| Compound | Space group | System | Method | Remark | Result |
|---|---|---|---|---|---|
| F7O3Os2 | P2_1/c | - | r2SCAN+rVV10 | - | energy of formation -1.67 eV per atom |
| PtRe3Ti5 | P3m1 | - | LDA | - | shear modulus 106 GPa; Young's modulus 277 GPa |
| film of hexagonal HfB2 (11-20) on calcium ferrite-type SrIn2O4 (100) | - | - | r2SCAN+rVV10 | this method failed a lab check: work of separation | work of separation 3.14 J/m² |
| LiGeBiSe3 | Pm | - | PBEsol | - | energy relative to the P3m1 order with 33% unlike pairs 18.27 meV/atom |
| CuPd4Sc | C2/m | - | r²SCAN | - | permittivity at 633 nm (ε1) 0.81; permittivity at 633 nm (ε2) 26 |
| P6/mmm ScB2(10-11) on Fm-3m CaO(100) | - | - | r2SCAN+rVV10 | this method failed a lab check: work of separation | work of separation 0.735 J/m² |
| C2SbSc4Zn | P-6m2 | - | r²SCAN | - | reflectance (450 nm) 46 %; reflectance (550 nm) 49 %; reflectance (633 nm) 49 %; reflectance (650 nm) 49 % |
| rhombohedral CoF6Zr(10-14) slab | - | top layer a half-occupied layer of F, then a half-occupied layer of F and CoZrF2 | r2SCAN+U | - | outer atoms move out from slab middle (F) 0.11 Å |
| SrNiGe | P213 | - | r²SCAN | - | states at the Fermi level per eV per atom of its element (Sr 4d) 0.17; states at the Fermi level per eV per atom of its element (Ni 3d) 0.20; states at the Fermi level per eV per atom of its element (Ge 4s) 0.011; states at the Fermi level per eV per atom of its element (Ge 4p) 0.22 |
| Zr6FeZn5 | Immm | - | r²SCAN | - | shear modulus 43.6 GPa; Young's modulus 116 GPa; Poisson ratio 0.33; density 7.11 g/cm³; hydrostatic bulk modulus 112 GPa; universal anisotropy index 0.94 |
| IMgSbSe2 | C2/m | -1.6% [100] uniaxial strain | r²SCAN | - | longest distance from I to its first shell of neighbours 2.842 Å; mean transverse strain 0.355 % |
| Se2Ta | - | isolated sheet, two monolayers stacked with a 180° twist, selenium above selenium | LDA | - | work function 4.98 eV |
| GaSnZn2 | I-42d | - | r²SCAN | - | resistivity times mean free path along worst axis 48.8 ×10⁻¹⁶ Ω m² |
| Ag2AlF8Pb | P-1 | - | r²SCAN | - | calculated band gap 0.23 eV |
| CoCuNi3 | R3m | - | r²SCAN | - | electrons per atom (filled shells, Co 3d) 7.7; band centre from the Fermi level (filled shells, Co 3d) -2.98 eV; electrons per atom (filled shells, Ni 3d) 8.8; band centre from the Fermi level (filled shells, Ni 3d) -2.23 eV; electrons per atom (filled shells, Cu 3d) 9.8; band centre from the Fermi level (filled shells, Cu 3d) -3.09 eV |
| tetragonal WO3 | P4/ncc | -2% biaxial strain in the (001) plane | r²SCAN | - | highest zone-centre vibration of the computed cell 1084 cm⁻¹; energy relative to the unstrained cell 6.807 meV/atom; mean in-plane stress, positive in tension -4.313 GPa |
| AsGeSe | C2/m | - | r2SCAN+rVV10 shifted to the HSE06 gap | - | refractive index at 589 nm (along b) 3.19; refractive index at 589 nm (at 4° from a) 3.41; refractive index at 589 nm (nearly perpendicular to the ab plane) 3.81 |
| GaSnTi6 | Pm-3 | - | r²SCAN | - | net moment 0.85 μB per atom |
| A15 SiV3 | - | +1.5% [111] uniaxial strain | vdW-DF2 | - | density of states within about 0.2 eV of the Fermi level 1.611 states/eV per atom; energy relative to the unstrained cell 1.009 meV/atom; uniaxial stress, positive in tension 2.031 GPa |
| AuBaSbTe3(11-1) slab | P2_1/m | top layer Te, then Ba, from the bulk band edges | r2SCAN+rVV10 | - | surface electron affinity 3.52 eV |
| BiO6ScSr2 | P2_1/c | calculated at 600 K | r²SCAN | - | frequency below which heat is carried in 100 nm grains (50%) 61 cm-1; frequency below which heat is carried in 100 nm grains (90%) 248 cm-1 |
| CdMg6O7 | R-3m | - | PBEsol | doubtful: two programs disagree under PBEsol | hole mass (harmonic mean over directions) 1.114 m_e |
| CsKCoBr4 | P21/m | - | r2SCAN+U+rVV10 | - | mean spins with what they induce (Co) 3 μB |
| Eu2O6SrU | P2_1/c | 151Eu Mössbauer spectroscopy | r²SCAN | - | isomer shift against EuF3 (Eu) -6.2 mm/s |